Computed values

Compound	Symmetry	Method	Remark	Result
Ca2Co2Ni15	R-3m, no. 166	DFT-r2SCAN	-	resistivity–mean free path product along the worst axis 15.3 ×10⁻¹⁶ Ω m²; spin polarization of the current 68 %
Nb12RuAu3	Pmmm, no. 47	DFT-r2SCAN	-	absorption cross section per unit volume of a small sphere in water from 400 to 700 nm 10 μm²/μm³; absorption cross section per unit volume of a small sphere in water from 700 to 1350 nm 3.0 μm²/μm³
MnAl2TiO6	R3, no. 146	r2SCAN+U	-	TN 12 K; mean-field ordering temperature 20 K; Weiss temperature -31 K; magnon bandwidth W 2.6 meV; speed of the fastest magnons 1.8 km s⁻¹; slowest spin-wave velocity vsw 0.43 km s⁻¹
Ru3Rh2CoAl6	Immm, no. 71	r2SCAN+rVV10	-	mean density of states in a window of roughly ±0.4 eV centred on EF 0.389 states/eV per atom
Y2Pt3PdAl2	P3m1, no. 156	MACE-MPA-0 (machine-learned potential)	without LO-TO splitting	highest phonon wavenumber at q = 0 (without LO–TO splitting) 291 cm⁻¹
Ta3Fe3O	Fd-3m	DFT-r2SCAN	-	formation energy -0.6 eV/atom
(H3O)TcO4	P1, no. 1	DFT-HSE06	-	calculated bandgap energy 4.6 eV
Na2PtF6 (sodium hexafluoroplatinate)	P321, no. 150	DFT-r2SCAN	-	frequency ω of the strongest infrared-active mode 560 cm⁻¹; integrated IR intensity (strongest peak) 644 km/mol; sum of infrared (IR) band intensities 1380 km/mol; highest infrared-active longitudinal optical mode frequency 618 cm⁻¹